Calculations on a Ti vacancy (V$_\text{Ti}$) in ordered inverse spinel magnesium orthotitanate with r²SCAN with HSE06 band edges (remark: further charges may be stable) yield a 0–0 transition energy for electron capture starting from charge state -2 of 2.63 eV, an E$_{rel}$ (e⁻ capture at q = -2) of 0.75 eV, an average phonon energy ⟨ħω⟩ for electron trapping at a defect of charge -2 of 64 meV, a HR factor S, lower limit (e⁻ capture, charge state -2) of 11.7 and a peak emission energy E$_{em}$ for electron capture at charge -2 (if radiative) of 1.88 eV.
With r²SCAN with HSE06 band edges, we obtain for a Co-for-Cu substitution (Co$_\text{Cu}$) in CuO$_8$W$_2$Y (space group P$\bar{1}$) (remark: further charges may be stable) a ZPL (h⁺ capture at q = 0) of 1.45 eV, a reorganisation energy λ for hole capture by a centre of charge 0 of 0.60 eV, a ⟨ħω⟩ (h⁺ capture, initial q = 0) of 54 meV, a classical barrier for nonradiative hole capture in charge state 0 of 0.30 eV, a vertical emission energy for radiative hole capture by the 0 state of 0.85 eV and a luminescence band width at room temperature for capture of a hole by the defect with charge 0 of 0.48 eV.
Calculations on a Ni-for-Al substitution (Ni$_\text{Al}$) in AlCdSSb (space group R3m) with r²SCAN+rVV10 with HSE06 band edges yield a ZPL (h⁺ capture at q = -1) of 0.57 eV, a reorganisation energy λ for hole capture by a centre of charge -1 of 0.15 eV, a ⟨ħω⟩ (h⁺ capture, initial q = -1) of 30 meV, a lower bound to the Huang-Rhys S factor for hole capture at a centre in charge state -1 of 5.2, a classical barrier for nonradiative hole capture in charge state -1 of 0.28 eV and a vertical emission energy for radiative hole capture by the -1 state of 0.42 eV.
With r²SCAN with HSE06 band edges, we obtain for Ga on the Ca site (Ga$_\text{Ca}$) in CaGa$_2$S$_4$ (calcium thiogallate) (space group Fddd) (8a (0.12, 0.12, 0.12)) a 0–0 transition energy for electron capture starting from charge state 0 of 2.39 eV, an E$_{rel}$ (e⁻ capture at q = 0) of 0.81 eV, an average phonon energy ⟨ħω⟩ for electron trapping at a defect of charge 0 of 25 meV, a HR factor S, lower limit (e⁻ capture, charge state 0) of 32.2, a classical electron capture barrier for charge state 0 of 0.77 eV and a peak emission energy E$_{em}$ for electron capture at charge 0 (if radiative) of 1.58 eV.
Calculations on a native Mg interstitial (Mg$_\text{i}$) in MgNa$_6$S$_4$ (space group P6$_3$mc) with r²SCAN with HSE06 band edges (remark: further charges may be stable) yield a ZPL (h⁺ capture at q = 0) of 3.22 eV, a reorganisation energy λ for hole capture by a centre of charge 0 of 1.07 eV, a ⟨ħω⟩ (h⁺ capture, initial q = 0) of 27 meV, a lower bound to the Huang-Rhys S factor for hole capture at a centre in charge state 0 of 39.6, a classical barrier for nonradiative hole capture in charge state 0 of 1.09 eV and a vertical emission energy for radiative hole capture by the 0 state of 2.16 eV.
With hybrid DFT (HSE06), we obtain for a Sn-for-Al substitution (Sn$_\text{Al}$) in Al$_7$BN$_8$ (space group Cm) (Wyckoff 4b, (x, y, z) = (0.34, 0.24, 0.17)) a ZPL (h⁺ capture at q = 0) of 3.82 eV, a reorganisation energy λ for hole capture by a centre of charge 0 of 1.27 eV, a ⟨ħω⟩ (h⁺ capture, initial q = 0) of 76 meV, a lower bound to the Huang-Rhys S factor for hole capture at a centre in charge state 0 of 16.8, a classical barrier for nonradiative hole capture in charge state 0 of 1.28 eV and a vertical emission energy for radiative hole capture by the 0 state of 2.55 eV.
Calculations on interstitial O in Ba4Nb2TeO12 (space group R3m) with r²SCAN with HSE06 band edges (remark: further charges may be stable) yield a ZPL (h⁺ capture at q = -2) of 2.51 eV and a classical barrier for nonradiative hole capture in charge state -2 of 0.07 eV.
With r²SCAN+rVV10 with HSE06 band edges, we obtain for a F-for-Se substitution (F$_\text{Se}$) in Mg$_3$Se$_2$Te (space group Cc) (4a (0.39, 0.25, 0.63)) a ZPL (h⁺ capture at q = 0) of 2.43 eV, a reorganisation energy λ for hole capture by a centre of charge 0 of 1.21 eV, a ⟨ħω⟩ (h⁺ capture, initial q = 0) of 23 meV, a lower bound to the Huang-Rhys S factor for hole capture at a centre in charge state 0 of 52.6, a classical barrier for nonradiative hole capture in charge state 0 of 0.31 eV and a vertical emission energy for radiative hole capture by the 0 state of 1.23 eV.
Calculations on a F-for-O substitution (F$_\text{O}$) in AlGeO$_3$ (space group P$\bar{3}$1m) with r²SCAN with HSE06 band edges (remark: further charges may be stable) yield a ZPL (h⁺ capture at q = -1) of 3.30 eV, a reorganisation energy λ for hole capture by a centre of charge -1 of 1.10 eV, a ⟨ħω⟩ (h⁺ capture, initial q = -1) of 62 meV, a lower bound to the Huang-Rhys S factor for hole capture at a centre in charge state -1 of 17.9, a classical barrier for nonradiative hole capture in charge state -1 of 1.09 eV and a vertical emission energy for radiative hole capture by the -1 state of 2.19 eV.
With r²SCAN+rVV10 with HSE06 band edges, we obtain for a native Pb interstitial (Pb$_\text{i}$) in beta-lead(II) oxide (remark: further charges may be stable) a ZPL (h⁺ capture at q = +1) of 2.06 eV, a reorganisation energy λ for hole capture by a centre of charge +1 of 0.52 eV, a vertical emission energy for radiative hole capture by the +1 state of 1.54 eV and a luminescence band width at room temperature for capture of a hole by the defect with charge +1 of 0.41 eV.
Calculations on a Sc vacancy (V$_\text{Sc}$) in O$_{12}$Sc$_6$Te (space group R$\bar{3}$) with r²SCAN with HSE06 band edges (remark: further charges may be stable) yield a 0–0 transition energy for electron capture starting from charge state -1 of 3.53 eV and a classical electron capture barrier for charge state -1 of 0.00 eV.
With r²SCAN with HSE06 band edges, we obtain for a Na vacancy (V$_\text{Na}$) in MgNa$_2$O$_{12}$Si$_5$ clinopyroxene (Wyckoff position 2e at (0, 0.05, 0.25)) (remark: further charges may be stable) a 0–0 transition energy for electron capture starting from charge state 0 of 5.20 eV, an E$_{rel}$ (e⁻ capture at q = 0) of 1.78 eV, an average phonon energy ⟨ħω⟩ for electron trapping at a defect of charge 0 of 71 meV, a HR factor S, lower limit (e⁻ capture, charge state 0) of 24.9, a classical electron capture barrier for charge state 0 of 1.65 eV and a peak emission energy E$_{em}$ for electron capture at charge 0 (if radiative) of 3.43 eV.
With r²SCAN with HSE06 band edges, we obtain for a P-for-Al substitution (P$_\text{Al}$) in w-aluminum nitride a ZPL (h⁺ capture at q = -2) of 4.70 eV, a reorganisation energy λ for hole capture by a centre of charge -2 of 0.84 eV, a ⟨ħω⟩ (h⁺ capture, initial q = -2) of 70 meV, a lower bound to the Huang-Rhys S factor for hole capture at a centre in charge state -2 of 12.0, a classical barrier for nonradiative hole capture in charge state -2 of 4.42 eV and a vertical emission energy for radiative hole capture by the -2 state of 3.85 eV.
With r²SCAN with HSE06 band edges, we obtain for Si on the Ge site (Si$_\text{Ge}$) in CaGeO$_5$Si (space group C2/c) a 0–0 transition energy for electron capture starting from charge state +1 of 4.50 eV, an E$_{rel}$ (e⁻ capture at q = +1) of 1.36 eV, an average phonon energy ⟨ħω⟩ for electron trapping at a defect of charge +1 of 73 meV, a HR factor S, lower limit (e⁻ capture, charge state +1) of 18.5, a classical electron capture barrier for charge state +1 of 1.81 eV and a peak emission energy E$_{em}$ for electron capture at charge +1 (if radiative) of 3.14 eV.
With r²SCAN with HSE06 band edges, we obtain for an O vacancy (V$_\text{O}$) in BiBO$_3$ (bismuth orthoborate) (space group P2$_1$/c) (Wyckoff position 4e at (0.26, 0.02, 0.36)) (remark: further charges may be stable) a ZPL (h⁺ capture at q = 0) of 2.64 eV, a reorganisation energy λ for hole capture by a centre of charge 0 of 1.12 eV, a ⟨ħω⟩ (h⁺ capture, initial q = 0) of 42 meV, a lower bound to the Huang-Rhys S factor for hole capture at a centre in charge state 0 of 26.8, a classical barrier for nonradiative hole capture in charge state 0 of 0.51 eV and a vertical emission energy for radiative hole capture by the 0 state of 1.52 eV.
With r²SCAN with HSE06 band edges, we obtain for O vacancy in Rb4ThMo4O16 (space group C2/c) (site 8f at 0.18 0.29 0.08) (remark: further charges may be stable) a ZPL (h⁺ capture at q = +1) of 3.11 eV, a reorganisation energy λ for hole capture by a centre of charge +1 of 1.84 eV, a ⟨ħω⟩ (h⁺ capture, initial q = +1) of 51 meV, a classical barrier for nonradiative hole capture in charge state +1 of 0.22 eV, a vertical emission energy for radiative hole capture by the +1 state of 1.27 eV and a luminescence band width at room temperature for capture of a hole by the defect with charge +1 of 0.83 eV.
With r²SCAN with HSE06 band edges, we obtain for a Ti-for-Ta substitution (Ti$_\text{Ta}$) in wolframite indium tantalate (space group P2/c) a 0–0 transition energy for electron capture starting from charge state 0 of 4.19 eV.
With r²SCAN with HSE06 band edges, we obtain for a Mg vacancy (V$_\text{Mg}$) in ordered Mg$_{0.5}$Hg$_{0.5}$S (space group P3m1) (remark: further charges may be stable) a 0–0 transition energy for electron capture starting from charge state -1 of 0.92 eV, an E$_{rel}$ (e⁻ capture at q = -1) of 0.58 eV, an average phonon energy ⟨ħω⟩ for electron trapping at a defect of charge -1 of 27 meV, a HR factor S, lower limit (e⁻ capture, charge state -1) of 21.2 and a classical electron capture barrier for charge state -1 of 0.05 eV.
With r²SCAN+rVV10 with HSE06 band edges, we obtain for a Mg-for-Cu substitution (Mg$_\text{Cu}$) in BrCuHgSe (space group Pmma) a ZPL (h⁺ capture at q = -1) of 1.31 eV, a reorganisation energy λ for hole capture by a centre of charge -1 of 0.29 eV, a ⟨ħω⟩ (h⁺ capture, initial q = -1) of 15 meV, a lower bound to the Huang-Rhys S factor for hole capture at a centre in charge state -1 of 19.5, a classical barrier for nonradiative hole capture in charge state -1 of 0.91 eV and a vertical emission energy for radiative hole capture by the -1 state of 1.03 eV.
With r²SCAN with HSE06 band edges, we obtain for a N-for-O substitution (N$_\text{O}$) in MoO$_3$ (molybdenum trioxide) (space group Pna2$_1$) (4a (0.2, 0.29, 0.46)) a 0–0 transition energy for electron capture starting from charge state 0 of 1.62 eV, an E$_{rel}$ (e⁻ capture at q = 0) of 1.04 eV, an average phonon energy ⟨ħω⟩ for electron trapping at a defect of charge 0 of 71 meV, a HR factor S, lower limit (e⁻ capture, charge state 0) of 14.7 and a classical electron capture barrier for charge state 0 of 0.08 eV.
Calculations on interstitial H in Ag2GaAlS4 (space group I-4) with r²SCAN with HSE06 band edges yield a ZPL (h⁺ capture at q = -1) of 1.53 eV and a classical barrier for nonradiative hole capture in charge state -1 of 0.13 eV.
Calculations on P on the F site (P$_\text{F}$) in BaFPZn (space group P4/nmm) with r²SCAN with HSE06 band edges (remark: further charges may be stable) yield a ZPL (h⁺ capture at q = -1) of 0.96 eV and a classical barrier for nonradiative hole capture in charge state -1 of 0.10 eV.
With r²SCAN with HSE06 band edges, we obtain for a Si-for-N substitution (Si$_\text{N}$) in Al$_2$C$_3$N$_6$ (space group R$\bar{3}$c) (remark: further charges may be stable) a ZPL (h⁺ capture at q = -1) of 3.13 eV, a reorganisation energy λ for hole capture by a centre of charge -1 of 0.77 eV, a ⟨ħω⟩ (h⁺ capture, initial q = -1) of 86 meV, a lower bound to the Huang-Rhys S factor for hole capture at a centre in charge state -1 of 9.0 and a vertical emission energy for radiative hole capture by the -1 state of 2.36 eV.
With r²SCAN with HSE06 band edges, we obtain for a Eu-for-Zn substitution (Eu$_\text{Zn}$) in Mg$_2$S$_3$Zn (space group Cc) a 0–0 transition energy for electron capture starting from charge state +1 of 2.82 eV, an E$_{rel}$ (e⁻ capture at q = +1) of 0.24 eV, an average phonon energy ⟨ħω⟩ for electron trapping at a defect of charge +1 of 40 meV, a HR factor S, lower limit (e⁻ capture, charge state +1) of 6.1, a classical electron capture barrier for charge state +1 of 6.77 eV and a peak emission energy E$_{em}$ for electron capture at charge +1 (if radiative) of 2.57 eV.
With r²SCAN with HSE06 band edges, we obtain for a native O interstitial (O$_\text{i}$) in SrTiO$_3$ (strontium titanate) (space group Imma) (remark: further charges may be stable; By its imaginary polar vibration the perfect crystal would distort at 0 K, and these numbers are for the undistorted form) a ZPL (h⁺ capture at q = -2) of 1.81 eV, a reorganisation energy λ for hole capture by a centre of charge -2 of 1.15 eV, a ⟨ħω⟩ (h⁺ capture, initial q = -2) of 44 meV, a lower bound to the Huang-Rhys S factor for hole capture at a centre in charge state -2 of 25.8, a classical barrier for nonradiative hole capture in charge state -2 of 0.10 eV and a vertical emission energy for radiative hole capture by the -2 state of 0.66 eV.
Calculations on O on the F site (O$_\text{F}$) in FK$_5$O$_{13}$Si$_4$Y$_2$ (space group P2$_1$/m) with r²SCAN with HSE06 band edges (remark: further charges may be stable) yield a 0–0 transition energy for electron capture starting from charge state 0 of 4.52 eV, an E$_{rel}$ (e⁻ capture at q = 0) of 1.41 eV, an average phonon energy ⟨ħω⟩ for electron trapping at a defect of charge 0 of 49 meV, a HR factor S, lower limit (e⁻ capture, charge state 0) of 28.9, a classical electron capture barrier for charge state 0 of 1.73 eV and a peak emission energy E$_{em}$ for electron capture at charge 0 (if radiative) of 3.12 eV.
Calculations on N on O's site in Ca11Al14O32 (space group C2) (site 4c at 0.15 0.55 0.44) with r²SCAN with HSE06 band edges yield a ZPL (h⁺ capture at q = -1) of 2.46 eV, a reorganisation energy λ for hole capture by a centre of charge -1 of 1.14 eV, a ⟨ħω⟩ (h⁺ capture, initial q = -1) of 68 meV, a lower bound to the Huang-Rhys S factor for hole capture at a centre in charge state -1 of 16.8, a classical barrier for nonradiative hole capture in charge state -1 of 0.38 eV and a vertical emission energy for radiative hole capture by the -1 state of 1.31 eV.
With r²SCAN with HSE06 band edges, we obtain for a Te-for-Sb substitution (Te$_\text{Sb}$) in Na$_2$O$_7$Sb$_4$ (space group C2/c) (8f site at (0.21, 0.43, 0.28)) a ZPL (h⁺ capture at q = -3) of 2.56 eV, a reorganisation energy λ for hole capture by a centre of charge -3 of 0.91 eV, a ⟨ħω⟩ (h⁺ capture, initial q = -3) of 31 meV, a classical barrier for nonradiative hole capture in charge state -3 of 0.74 eV, a vertical emission energy for radiative hole capture by the -3 state of 1.65 eV and a luminescence band width at room temperature for capture of a hole by the defect with charge -3 of 0.54 eV.
Calculations on a Sr vacancy (V$_\text{Sr}$) in Sr$_2$GeO$_4$ (strontium orthogermanate) (space group Fddd) with r²SCAN with HSE06 band edges yield a 0–0 transition energy for electron capture starting from charge state -1 of 2.96 eV, an E$_{rel}$ (e⁻ capture at q = -1) of 1.22 eV, an average phonon energy ⟨ħω⟩ for electron trapping at a defect of charge -1 of 51 meV, a HR factor S, lower limit (e⁻ capture, charge state -1) of 23.7, a classical electron capture barrier for charge state -1 of 0.62 eV and a peak emission energy E$_{em}$ for electron capture at charge -1 (if radiative) of 1.74 eV.
With r²SCAN+rVV10 with HSE06 band edges, we obtain for a Mg atom occupying an Er lattice site (MgEr) in CsErZnSe<sub>3</sub> (space group Cmcm) (remark: further charges may be stable) a 0–0 transition energy for electron capture starting from charge state 0 of 2.40 eV, an E$_{rel}$ (e⁻ capture at q = 0) of 0.92 eV, an average phonon energy ⟨ħω⟩ for electron trapping at a defect of charge 0 of 18 meV, a HR factor S, lower limit (e⁻ capture, charge state 0) of 51.4, a classical electron capture barrier for charge state 0 of 0.60 eV and a peak emission energy E$_{em}$ for electron capture at charge 0 (if radiative) of 1.48 eV.
Calculations on an Al-for-Zr substitution (Al$_\text{Zr}$) in FO$_4$PZr (space group C2/c) with r²SCAN with HSE06 band edges (remark: further charges may be stable) yield a 0–0 transition energy for electron capture starting from charge state 0 of 4.30 eV, an E$_{rel}$ (e⁻ capture at q = 0) of 1.59 eV, an average phonon energy ⟨ħω⟩ for electron trapping at a defect of charge 0 of 87 meV, a HR factor S, lower limit (e⁻ capture, charge state 0) of 18.2, a classical electron capture barrier for charge state 0 of 1.16 eV and a peak emission energy E$_{em}$ for electron capture at charge 0 (if radiative) of 2.71 eV.
Calculations on a native Se interstitial (Se$_\text{i}$) in ordered Mg$_{0.25}$Cd$_{0.75}$Se (space group P$\bar{4}$3m) with r²SCAN+rVV10 with HSE06 band edges yield a 0–0 transition energy for electron capture starting from charge state +1 of 1.62 eV, an E$_{rel}$ (e⁻ capture at q = +1) of 0.28 eV, an average phonon energy ⟨ħω⟩ for electron trapping at a defect of charge +1 of 24 meV, a HR factor S, lower limit (e⁻ capture, charge state +1) of 11.6, a classical electron capture barrier for charge state +1 of 1.61 eV and a peak emission energy E$_{em}$ for electron capture at charge +1 (if radiative) of 1.34 eV.